DFT results

formula	symmetry	functional	net moment [μB per atom]
BaLa2MnS5	I4/mcm	r²SCAN	0.00